First-principles data

CeGdO3F [Cmme]; HSE06; computed band gap 3.1 eV